According to DFT-r2SCAN, BaSr17 intermetallic (C2/m, #12) has a cohesive energy of the solid of 1.82 eV per atom, a DOS at the Fermi level of 0.90 per eV per atom, a bare linear specific-heat coefficient γ_b of 38.2 mJ/(mol K²) and a crystallographic density D_x of 2.59 g/cm3. At the DFT-r2SCAN level, Sr2InAl7 intermetallic (P-4m2, #115) shows an energy above hull (E_hull) of 24 meV/atom, a cohesive energy of the solid of 3.38 eV per atom, a DOS at the Fermi level of 0.20 per eV per atom, a bare linear specific-heat coefficient γ_b of 4.7 mJ/(mol K²) and a crystallographic density D_x of 3.45 g/cm3. At the DFT-r2SCAN level, Ti6GaSb (Pm-3) shows an energy above hull (E_hull) of 18 meV/atom, a cohesive energy of the solid of 4.56 eV per atom, a DOS at the Fermi level of 0.97 per eV per atom, a bare linear specific-heat coefficient γ_b of 18.32 mJ/(mol K²), a crystallographic density D_x of 5.83 g/cm3 and a heat of formation with spin-orbit effects included of -0.376 eV per atom. At the DFT-r2SCAN level, the barium gold tin phosphide Ba2Au2SnP (P-6m2, #187) shows an energy above hull (E_hull) of 43 meV/atom, a cohesive energy of the solid of 3.81 eV per atom, a DOS at the Fermi level of 0.49 per eV per atom, a bare linear specific-heat coefficient γ_b of 6.96 mJ/(mol K²), a crystallographic density D_x of 7.79 g/cm3 and a heat of formation with spin-orbit effects included of -0.886 eV per atom. According to PBEsol+DMFT, Ti4N3O (Cmmm) has a γ of 9.408 mJ/(mol K²). At the PBEsol+DMFT level, W2NbC2Si (Cm) shows a γ of 8.634 mJ/(mol K²). At the PBEsol+DMFT level, La4CoBi2 intermetallic (Cmmm, #65) shows a γ of 13.804 mJ/(mol K²). According to DFT-r2SCAN, the barium copper aluminum silicide Ba2CuAl4Si3 (P-4m2, #115) has an energy above hull (E_hull) of 105 meV/atom, a cohesive energy of the solid of 3.90 eV per atom, a DOS at the Fermi level of 0.27 per eV per atom, a bare linear specific-heat coefficient γ_b of 6.4 mJ/(mol K²) and a crystallographic density D_x of 4.13 g/cm3. At the DFT-r2SCAN level, Ni2InSn intermetallic (Pmmn, #59) shows an energy above hull (E_hull) of 107 meV/atom, a cohesive energy of the solid of 3.88 eV per atom, a DOS at the Fermi level of 0.48 per eV per atom, a bare linear specific-heat coefficient γ_b of 4.48 mJ/(mol K²), a crystallographic density D_x of 8.50 g/cm3 and a heat of formation with spin-orbit effects included of -0.136 eV per atom. At the r²SCAN, harmonic level, the barium mercury oxide BaHgO2 (R-3m, #166) shows an edge wavenumber ratio ν_high/ν_low for the first gap in the r2SCAN lattice vibration spectrum (1 in the absence of a gap) of 1.11, a ZPVE (r²SCAN) of 41.3 meV/atom and a lattice vibrational entropy (r2SCAN, T = 298 K) of 140.4 J/(mol K). According to PBEsol+DMFT, TaMoAu2 intermetallic (Cmmm, #65) has a γ of 9.200 mJ/(mol K²). At the r²SCAN+rVV10 level, trizinc diantimonide (Zn3Sb2) (C2/m, #12) shows an energy above hull (E_hull) of 23 meV/atom, a cohesive energy of the solid of 2.15 eV per atom, a DOS at the Fermi level of 0.011 per eV per atom, a bare linear specific-heat coefficient γ_b of 0.15 mJ/(mol K²), a crystallographic density D_x of 5.91 g/cm3 and a heat of formation with spin-orbit effects included of -0.020 eV per atom. As measured, Zn3Sb2 (phase not stated) has a density of 6.327 g/cm³ and a formation enthalpy of -30.5 kJ/mol (298 K). At the DFT-r2SCAN level, Mg6IrPd2 intermetallic (P-3m1, #164) shows an energy above hull (E_hull) of 84 meV/atom, a cohesive energy of the solid of 3.25 eV per atom, a DOS at the Fermi level of 0.33 per eV per atom, a bare linear specific-heat coefficient γ_b of 7.11 mJ/(mol K²), a crystallographic density D_x of 5.93 g/cm3 and a heat of formation with spin-orbit effects included of -0.397 eV per atom. According to DFT-r2SCAN, the scandium gallium tin nitride Sc4GaSnN (Cmcm, #63) has an energy above hull (E_hull) of 42 meV/atom, a cohesive energy of the solid of 4.95 eV per atom, a DOS at the Fermi level of 0.10 per eV per atom, a bare linear specific-heat coefficient γ_b of 1.61 mJ/(mol K²), a crystallographic density D_x of 4.63 g/cm3 and a heat of formation with spin-orbit effects included of -1.098 eV per atom. At the DFT-r2SCAN level, ScRhSn2 (Cmcm) shows an energy above hull (E_hull) of 45 meV/atom, a cohesive energy of the solid of 4.63 eV per atom, a DOS at the Fermi level of 0.46 per eV per atom, a bare linear specific-heat coefficient γ_b of 4.32 mJ/(mol K²), a crystallographic density D_x of 7.87 g/cm3 and a heat of formation with spin-orbit effects included of -0.631 eV per atom. At the DFT-r2SCAN level, TiNi12 intermetallic (I4/mmm, #139) shows an energy above hull (E_hull) of 163 meV/atom, a cohesive energy of the solid of 4.64 eV per atom, a DOS at the Fermi level of 1.26 per eV per atom, a bare linear specific-heat coefficient γ_b of 38.5 mJ/(mol K²) and a crystallographic density D_x of 8.57 g/cm3. At the DFT-r2SCAN level, Y6ON5 (C2/m, #12) shows an energy above hull (E_hull) of 0.0 meV/atom, a cohesive energy of the solid of 6.50 eV per atom, a DOS at the Fermi level of 0.13 per eV per atom, a bare linear specific-heat coefficient γ_b of 3.6 mJ/(mol K²) and a crystallographic density D_x of 5.92 g/cm3. At the DFT-r2SCAN level, Ni4SiB (Pnma, #62) shows an energy above hull (E_hull) of 24 meV/atom, a cohesive energy of the solid of 5.31 eV per atom, a DOS at the Fermi level of 0.49 per eV per atom, a bare linear specific-heat coefficient γ_b of 6.90 mJ/(mol K²) and a crystallographic density D_x of 7.81 g/cm3. At the PBEsol+DMFT level, the lanthanum palladium lead silicide LaPdPb2Si (I4mm, #107) shows a γ of 3.675 mJ/(mol K²). At the DFT-r2SCAN level, the hafnium zirconium boride HfZrB4 (P6/mmm, #191) shows a lowest optical phonon frequency at Γ (imaginary shown as negative) of 183.3 1/cm, an orientation-averaged linear thermal expansion coefficient α_L(300 K) of 4.844 ppm/°C, a linear thermal expansivity normal to the c-axis at 300 K of 4.205 ppm/°C, an α_c at 300 K of 6.121 ppm/°C, a Gruneisen gamma at 300 K of 1.383 and a molar heat capacity at constant pressure and 300 K of 96.78 J/(mol K). At the DFT-r2SCAN level, Sc5CoPd4 intermetallic (P4/mmm, #123) shows an energy above hull (E_hull) of 7 meV/atom, a cohesive energy of the solid of 4.92 eV per atom, a DOS at the Fermi level of 0.53 per eV per atom, a bare linear specific-heat coefficient γ_b of 12.4 mJ/(mol K²) and a crystallographic density D_x of 6.76 g/cm3. According to DFT-r2SCAN, Pt4Zn3Ga intermetallic (I4/mmm, #139) has an energy above hull (E_hull) of 13 meV/atom, a cohesive energy of the solid of 4.39 eV per atom, a DOS at the Fermi level of 0.19 per eV per atom, a bare linear specific-heat coefficient γ_b of 3.60 mJ/(mol K²), a crystallographic density D_x of 15.22 g/cm3 and a heat of formation with spin-orbit effects included of -0.603 eV per atom. At the DFT-PBEsol level, the barium strontium silver phosphide BaSrAg2P2 (P-3m1, #164) shows a lowest optical phonon frequency at Γ (imaginary shown as negative) of 77.82 1/cm, an orientation-averaged linear thermal expansion coefficient α_L(300 K) of 14.24 ppm/°C, a linear thermal expansivity normal to the c-axis at 300 K of 12.79 ppm/°C, an α_c at 300 K of 17.14 ppm/°C, a Gruneisen gamma at 300 K of 1.512 and a molar heat capacity at constant pressure and 300 K of 145.62 J/(mol K). According to PBEsol+DMFT, V2Zr3S3Se7 (P3m1, #156) has a γ of 87.96 mJ/(mol K²).